r2SCAN gives Ba2Pt8P in Amm2 an elastic constant (C11) of 244 GPa, an elastic constant (C12) of 120 GPa, an elastic constant (C13) of 114 GPa, an elastic constant (C22) of 186 GPa, an elastic constant (C23) of 99.1 GPa and an elastic constant (C33) of 212 GPa.
r2SCAN+rVV10 predicts that CaInGaBi in Pmmm has an elastic constant (C11) of 68.8 GPa, an elastic constant (C12) of 36.4 GPa, an elastic constant (C13) of 29.8 GPa, an elastic constant (C22) of 66.3 GPa, an elastic constant (C23) of 33.9 GPa and an elastic constant (C33) of 58.1 GPa.
r2SCAN+rVV10 gives CaTiSb2 in R-3m an elastic constant (C11) of 100 GPa, an elastic constant (C12) of 32.1 GPa, an elastic constant (C13) of 48.7 GPa, an elastic constant (C33) of 94.5 GPa, an elastic constant (C44) of 50.0 GPa and an elastic constant (C14) of 22.1 GPa.
r2SCAN predicts that V2Se3 in P21/m has an elastic constant (C44) of 48.0 GPa, an elastic constant (C55) of 42.7 GPa, an elastic constant (C66) of 43.3 GPa, an elastic constant (C15) of -0.1 GPa, an elastic constant (C25) of 5.1 GPa and an elastic constant (C35) of 7.8 GPa.
r2SCAN+U predicts that Fe2OF2 in C2/c has an elastic constant (C44) of 33.8 GPa, an elastic constant (C55) of 22.3 GPa, an elastic constant (C66) of 26.1 GPa, an elastic constant (C15) of 4.1 GPa, an elastic constant (C25) of 18.9 GPa and an elastic constant (C35) of 13.0 GPa.
r2SCAN predicts that CoGa4 in R-3m has an elastic constant (C11) of 148 GPa, an elastic constant (C12) of 58.0 GPa, an elastic constant (C13) of 27.1 GPa, an elastic constant (C33) of 181 GPa, an elastic constant (C44) of 40.3 GPa and an elastic constant (C14) of 17.2 GPa.
r2SCAN predicts that Sc5BSe4 in I4/m has an elastic constant (C16) of 6.0 GPa.
r2SCAN gives YbAgGa2 in Pnma an elastic constant (C44) of 52.5 GPa, an elastic constant (C55) of 40.9 GPa and an elastic constant (C66) of 51.7 GPa.
r2SCAN+rVV10 predicts that C6H9ClN2O6S in P21 has an elastic constant (C11) of 34.1 GPa, an elastic constant (C12) of 15.0 GPa, an elastic constant (C13) of 13.4 GPa, an elastic constant (C22) of 40.2 GPa, an elastic constant (C23) of 16.6 GPa and an elastic constant (C33) of 40.6 GPa.
r2SCAN gives Ca3Zn4Si4 in Immm an elastic constant (C44) of 43.0 GPa, an elastic constant (C55) of 65.3 GPa and an elastic constant (C66) of 37.2 GPa.
r2SCAN predicts that Hf3Zn3C in Fd-3m has an elastic constant (C11) of 268 GPa, an elastic constant (C12) of 83.1 GPa and an elastic constant (C44) of 94.5 GPa.
r2SCAN gives NiCr5S8 in P2/m an elastic constant (C44) of 45.5 GPa, an elastic constant (C55) of 53.5 GPa, an elastic constant (C66) of 56.5 GPa, an elastic constant (C15) of 4.9 GPa, an elastic constant (C25) of -11.7 GPa and an elastic constant (C35) of -8.2 GPa.